Simulation summary

formula; space group; case; theory; remark; result; experimental value
1L h-BN supported on Ru(101̄1); -; -; r²SCAN+rVV10 with HSE06 band edges; -; "electron injection barrier 2.332 eV; hole injection barrier 3.289 eV"; -
Ba₂Fe₆O₁₁; Pnnm, orthorhombic; -; DFT-r2SCAN; -; Weiss temperature θW -1330 K; -
samarium borate; P-1; Sm-site Mg, 2i site at (0.06, 0.35, 0.27); r²SCAN with HSE06 band edges; further charges may be stable; luminescence band width at room temperature for capture of an electron by the defect with charge 0 0.82 eV; -
SrCaLaBiO₆; Pc, monoclinic; -; r²SCAN+rVV10; -; volume 14.7 Å^3/atom; -
AgInGeSe4; I-4; -; GW (G0W0 from r²SCAN); -; "calculated direct band gap 2.01 eV; QP renormalization factor Z_VBM 0.76; QP renormalization factor Z_CBM 0.79; calculated band gap with SOC 1.93 eV; calculated minimum vertical band gap in the presence of SOC 1.93 eV"; AgInGeSe4 (tetragonal): band gap = 1.58 eV
Ga2AlP3; Cm; -1% biaxial strain in the (010) plane; DFT-PBEsol; -; volume 19.9 Å^3/atom; -
RaZnAlSbTe₂; P222₁, orthorhombic; -; G0W0 from r²SCAN; -; calculated Eg^G₀W₀ 1.72 eV; -
Fe₂Pd₃Ni; -; (100)-oriented film, t_film ≈ 12 Å, surface ∥ parent {112}_tet, Co replacing the outermost Fe; DFT-PBEsol; -; work function 4.52 eV; -
Nb₄Au; C2/m, monoclinic; (001) face, film thickness 10.8 Å; DFT-PBEsol; -; work function 3.80 eV; -
C₁₅H₁₂AuNO₂; P1̄, triclinic; -; r²SCAN+rVV10; -; enthalpy of formation -0.04 eV/atom; -
ZrNiGe half-Heusler; -; conduction electrons; r²SCAN + spin-orbit coupling; The undoped crystal's own electrons and holes change the coefficient by 10 μV/K or more up to 10¹⁸ per cm³ at 600 K and up to 10¹⁹ at 900 K, and the second set's often at heavier doping and lower temperature too. Those values hang on the gap, and on giving electrons and holes the same relaxation time. HSE06 gives these bands a gap of 0.82 eV; "maximum S²σ/τ at room temperature 18 ×10¹⁰ W/(m K² s); maximum S²σ/τ at 600 K 47 ×10¹⁰ W/(m K² s); maximum S²σ/τ at 900 K 81 ×10¹⁰ W/(m K² s)"; -
Mg₅Ga; Cmmm, orthorhombic; -; DFT-r2SCAN; -; "EFG Vzz (Ga) 1.52 ×10²¹ V/m²; EFG asymmetry parameter η at the Ga site 0.38; size of the Ga NMR quadrupolar coupling CQ 6.30 MHz; highest NQR transition frequency for Ga 3.23 MHz"; -
Ba₃P₂Se₈; P2₁/c, monoclinic; Y replacing Ba (Y(Ba)), Wyckoff 4e, fractional coordinates (0.08, 0.01, 0.15), defect formation energy minimized over allowed chemical potentials; r²SCAN+rVV10 with HSE06 band edges; further charges may be stable; "energy of formation for net charge +1 with the electron chemical potential at the VBM 0.46 eV; energy of formation for net charge -1 with the electron chemical potential at the VBM 3.90 eV"; -
double perovskite LiBa₂OsO₆; -; (110) face, top layer 2 O, then LiBa₂OsO₂; DFT-r2SCAN; -; isotropic surface stress f (tensile positive) 0.3 N/m; -
MgCd4O5; -; (001) film, about 9 Å thick, with Ca for the outermost Cd; DFT-HSE06; -; valence band maximum below the vacuum level 4.76 eV; -
defect chalcopyrite mercury selenogallate; -; uniaxially strained by +3% along [001]; GLLB-SC; -; electron effective mass 0.14 m0; -